Simulation summary

PET-MAD-S 1.6 (machine-learned potential) gives Ag2InScSe3S (space group P1) a lowest optical phonon at the zone centre (negative if imaginary) of 21.23 cm⁻¹.
GW (G0W0@r2SCAN) gives ErCoO3 (space group Pnma) (remark: 4f levels left out) a calculated least direct gap of 1.69 eV, a quasiparticle weight at valence top of 0.65 and a quasiparticle weight at conduction bottom of 0.67.
PBE0 gives tetragonal LaSi₂TaO₈ (space group I4̄, tetragonal) a calculated smallest direct gap of 5.545 eV.
r2SCAN meta-GGA predicts that EuSnSbO6 (space group P312) (remark: without LO-TO splitting) has a highest zone-center phonon of 667 cm⁻¹.
r2SCAN meta-GGA gives the (101) surface of BaPdIn2Sn (space group I4mm) (ending in half a plane of Ba over In) a mean surface energy of 0.76 J/m² and a mean tensile surface stress averaged over directions of 1.0 N/m.
r2SCAN+rVV10 predicts that triclinic C₁₃H₉N₃O₆S₄ (space group P1̄, triclinic) has an electron mass (at 4° from the normal to the ab plane) of 15 m_e and an electron mass (at 9° from [1−10]) of 20 m_e.
r2SCAN meta-GGA predicts that orthorhombic Fe₂Zn (space group Cmcm, orthorhombic) has a magnetisation of 1.57 T and a spin polarisation at Fermi level of -17 %.
r2SCANh predicts that monoclinic ZrSnS₂Se₂ (space group Cm, monoclinic) (biaxial ε∥ = +3%, (010) plane) has a calculated band gap of 0.50 eV.
HSE06 hybrid DFT predicts that the (001) monoclinic La₃VO₅(OH)₃ surface (space group P2₁/m, monoclinic) (terminated by 2 O, with OH₃ beneath, from the bulk band edges) has a surface electron affinity of 1.17 eV.
r2SCAN meta-GGA gives orthorhombic TaTe₃ (space group Cmcm, orthorhombic) a plasma energy (a) of 4.4 eV, a plasma energy (b) of 1.1 eV and a plasma energy (c) of 3.0 eV.
r2SCAN+U shifted to the HSE06 gap predicts that monoclinic K₂Co₃F₈ (space group C2/m, monoclinic) has an onset of direct absorption at 1 per μm of 5.14 eV, a calculated onset above band gap of 0.21 eV, an onset of direct absorption at 10 per μm of 7.69 eV, a direct absorption at 589 nm of 0.00 per μm and an efficiency of an ideal solar cell 0.5 μm thick by direct absorption of 0.0 %.
HSE06 hybrid DFT predicts that monoclinic Ga₂ZrSn₄O₁₃ (space group P2/m, monoclinic) has a formation energy of -2.02 eV per atom.
r2SCAN with spin–orbit coupling predicts that CoP2 (space group P21/c) (remark: The undoped crystal's own electrons and holes change the coefficient by 10 μV/K or more up to 10¹⁹ per cm³ at 600 K and up to 10²⁰ at 900 K, and the second set's often at heavier doping and lower temperature too. Those values hang on the gap, and on giving electrons and holes the same relaxation time. r2SCAN usually makes a gap too narrow. HSE06 gives these bands a gap of 0.77 eV) has a undoped conductivity over relaxation time (best conducting, 300 K) of 0.00022 ×10¹⁸ per Ω m s, a undoped conductivity over relaxation time (best conducting, 600 K) of 0.13 ×10¹⁸ per Ω m s, a undoped conductivity over relaxation time (best conducting, 900 K) of 1.3 ×10¹⁸ per Ω m s, a undoped conductivity over relaxation time (second, 300 K) of 5.9e-05 ×10¹⁸ per Ω m s, a undoped conductivity over relaxation time (second, 600 K) of 0.050 ×10¹⁸ per Ω m s and a undoped conductivity over relaxation time (second, 900 K) of 0.65 ×10¹⁸ per Ω m s.
r2SCAN meta-GGA predicts that orthorhombic Gd₃Cu₄Sn₄ (space group Immm, orthorhombic) has a states at the Fermi level per eV per atom of its element (Gd 5d) of 0.35, a states at the Fermi level per eV per atom of its element (Gd 4f) of 0.023, a states at the Fermi level per eV per atom of its element (Cu 3d) of 0.068, a states at the Fermi level per eV per atom of its element (Sn 5s) of 0.011 and a states at the Fermi level per eV per atom of its element (Sn 5p) of 0.18.
DFT (PBEsol) predicts that a neutral Ga interstitial in TiGa (space group P-1) (32-atom cell, Ti-rich) (remark: doubtful: it relaxed to a cell whose proportions differ from the given one's by over 8%) has a formation energy of 2.40 eV.
PET-OMat-S (machine-learned potential) gives the neutral point defect Zr_Ge in orthorhombic ZrTiGeSi₃ (space group C222₁, orthorhombic) (36-atom cell, chemical potentials of the pure elements) a formation energy of 0.68 eV.
r2SCAN meta-GGA gives trigonal GaGeO₃ (space group P3̄1m, trigonal) a field gradient Vzz (Ga) of 0.73 ×10²¹ V/m², a field gradient's asymmetry (Ga) of 0.00, a quadrupole coupling size (Ga) of 3.01 MHz, a highest NQR line (Ga) of 1.50 MHz, a field gradient Vzz (Ge) of -7.33 ×10²¹ V/m² and a field gradient's asymmetry (Ge) of 0.00.
r2SCAN+rVV10 predicts that orthorhombic Cs₂ZnS₂ (space group Ibam, orthorhombic) has a field gradient Vzz (Cs) of -5.49 ×10²¹ V/m², a field gradient's asymmetry (Cs) of 0.41, a quadrupole coupling size (Cs) of 0.456 MHz, a highest NQR line (Cs) of 0.096 MHz, a field gradient Vzz (Zn) of -1.86 ×10²¹ V/m² and a field gradient's asymmetry (Zn) of 0.35.
r2SCAN+rVV10 predicts that Pd3In2Bi2 (space group R-3m) has a width of hyperbolic range of 0.00 eV and a mean interband ε2 from 800 to 2500 nm of 39.
r2SCAN+rVV10 shifted to the HSE06 gap gives trigonal Cm₂TeS₂ (space group P3̄m1, trigonal) a calculated onset above band gap of 0.31 eV, an onset of direct absorption at 10 per μm of 2.98 eV, a direct absorption at 589 nm of 0.00 per μm and an efficiency of an ideal solar cell 0.5 μm thick by direct absorption of 8.4 %.
r2SCAN meta-GGA predicts that trigonal InTa₂S₆ (space group P3̄m1, trigonal) has a formation energy of -0.97 eV per atom.
r2SCAN with HSE06 band edges gives the point defect V_Ti in monoclinic barium pentatitanate (space group P2₁/c, monoclinic) (crystallographic site 4e at (0.49, 0.17, 0.07), synthesis conditions most favoring the defect) a formation energy with Fermi level at valence band top (charge +2) of 3.42 eV, a formation energy with Fermi level at valence band top (charge +1) of 4.47 eV, a formation energy with Fermi level at valence band top (charge 0) of 5.43 eV, a formation energy with Fermi level at valence band top (charge -1) of 6.88 eV, a formation energy with Fermi level at valence band top (charge -3) of 10.46 eV and a formation energy with Fermi level at valence band top (charge -4) of 11.90 eV.
r2SCAN+U+rVV10 gives orthorhombic Cs₂RbTiBr₆ (space group Pmmn, orthorhombic) a calculated band gap of 1.63 eV.
r2SCAN with spin–orbit coupling gives orthorhombic stannous oxide (space group Pca2₁, orthorhombic) a undoped Seebeck coefficient (a, 900 K) of -539 μV/K and a undoped Seebeck coefficient (c, 900 K) of -577 μV/K.
r2SCAN meta-GGA gives orthorhombic BaNiPu₂N₄ (space group Cmcm, orthorhombic) a formation energy of -1.11 eV per atom.
r2SCAN meta-GGA gives Sc3Pd2Ga7 (space group Cmmm) an absorption of a small sphere in water (400 to 700 nm) of 16 μm²/μm³ and an absorption of a small sphere in water (700 to 1350 nm) of 4.7 μm²/μm³.
r2SCAN meta-GGA gives the point defect Tl_In in glassy InGaZnO₄ (site-averaged, EF at VBM, referenced to hcp Tl and tetragonal In) (remark: the same calculation in HSE06 failed its lab check; a learned potential made the glass) a formation energy (charge +1) of 2.74 eV, a formation energy (charge 0) of 2.67 eV, a formation energy (charge -1) of 4.67 eV and a formation energy (charge -2) of 6.34 eV.
HSE06+D3(BJ) predicts that monoclinic C₁₀H₄Bi₂S₂ (space group P2₁/c, monoclinic) (biaxial ε∥ = +2%, (001) plane) has a volume of 14.1 Å³ per atom.
r2SCAN meta-GGA gives monoclinic Ba₂AuZn₆Al (space group C2/m, monoclinic) a states at the Fermi level per eV per atom of its element (Ba 5d) of 0.73, a states at the Fermi level per eV per atom of its element (Au 5d) of 0.065, a states at the Fermi level per eV per atom of its element (Zn 3d) of 0.007 and a states at the Fermi level per eV per atom of its element (Al 3p) of 0.44.
r2SCAN meta-GGA gives cubic Ca₆Mg₂O (space group Fm3̄m, cubic) a states at the Fermi level per eV per atom of its element (Ca 3d) of 0.88 and a states at the Fermi level per eV per atom of its element (O 2p) of 0.023.
HSE06 hybrid DFT gives the point defect V_O in tetragonal La₄Si₂O₇S₃ (space group I4₁/amd, tetragonal) (site multiplicity 16, Wyckoff letter h, frac. coords 0 0.03 0.17) (remark: further charges may be stable) a transition level above valence band (+2/0) of 2.02 eV and a transition level below conduction band (+2/0) of 1.72 eV.
r2SCAN+U gives triclinic Li₄CrRhO₆ (space group P1, triclinic) a nearest neighbours (Cr–O) of 1.86 Å, a nearest neighbours (Rh–O) of 1.95 Å and a nearest neighbours (Li–O) of 2.02 Å.